Compound  Symmetry  Theory  Result
EuCsAt3  Cmcm  r2SCAN+rVV10  magnitude of the Eu spin magnetic moment with spin-orbit coupling 6.93 Bohr magnetons
SnUNa2Se4  P2/m  r2SCAN+rVV10  magnitude of the U spin magnetic moment with spin-orbit coupling 1.90 Bohr magnetons
EuFr2Br4  I4/mmm  r2SCAN+rVV10  magnitude of the Eu spin magnetic moment with spin-orbit coupling 6.84 Bohr magnetons; total spin magnetic moment with spin-orbit coupling 6.98 μB per formula unit
CuAu2F6  C2/c  DFT-r2SCAN  magnitude of the Cu spin magnetic moment with spin-orbit coupling 0.76 Bohr magnetons
PdPuP  P6_3/mmc  DFT-r2SCAN  magnitude of the Pu spin magnetic moment with spin-orbit coupling 4.73 Bohr magnetons
Fe2TlSe2  Cmcm  DFT-r2SCAN  magnitude of the Fe spin magnetic moment with spin-orbit coupling 3.03 Bohr magnetons
Sn2Cu2Eu  C2/m  DFT-r2SCAN  magnitude of the Eu spin magnetic moment with spin-orbit coupling 6.76 Bohr magnetons
K3Ce3PuO8  R-3m  r2SCAN+U  magnitude of the Ce spin magnetic moment with spin-orbit coupling 0.92 Bohr magnetons; magnitude of the Pu spin magnetic moment with spin-orbit coupling 3.43 Bohr magnetons
Sr2CrSbO6  Fm-3m  r2SCAN+U  magnitude of the Cr spin magnetic moment with spin-orbit coupling 2.41 Bohr magnetons
RhPt2  Immm  DFT-r2SCAN  magnitude of the Rh spin magnetic moment with spin-orbit coupling 0.96 Bohr magnetons; magnitude of the Pt spin magnetic moment with spin-orbit coupling 0.37 Bohr magnetons; total spin magnetic moment with spin-orbit coupling 1.64 μB per formula unit
Ta2PuK2O7  I4/mmm  r2SCAN+U  magnitude of the Pu spin magnetic moment with spin-orbit coupling 4.82 Bohr magnetons
ordered Hf0.5Zr0.5Fe  Fm-3m  DFT-r2SCAN  magnitude of the Fe spin magnetic moment with spin-orbit coupling 1.23 Bohr magnetons